We ran DFT-r2SCAN on Sr2YHfO6 [#14] and found that its nearest neighbours (Hf–O) is 2.08 Å, its nearest neighbours (Y–O) is 2.24 Å and its nearest neighbours (Sr–O) is 2.51 Å. We ran DFT-r2SCAN on NiMn2Te4 [C2/m] and found that its nearest neighbours (Ni–Te) is 2.72 Å and its nearest neighbours (Mn–Te) is 2.75 Å.